Simulation summary

When MgTa3Ru4 (I4/mmm, no. 139) is calculated with r²SCAN, the E_hull is 0.0 meV atom⁻¹, the cohesive energy (E_coh) is 6.83 eV/atom, the electronic density of states at the Fermi level N(EF) is 0.43 per eV per atom, the unrenormalized Sommerfeld coefficient γ0 is 8.16 mJ/(mol K²), the calculated density is 13.15 g cm⁻³ and the formation energy per atom including spin-orbit coupling is -0.493 eV/atom.
When Sr2Ag5Zn4 (Fmmm) is calculated with r²SCAN, the E_hull is 39 meV atom⁻¹, the cohesive energy (E_coh) is 2.36 eV/atom, the electronic density of states at the Fermi level N(EF) is 0.36 per eV per atom, the unrenormalized Sommerfeld coefficient γ0 is 9.3 mJ/(mol K²) and the calculated density is 6.91 g cm⁻³.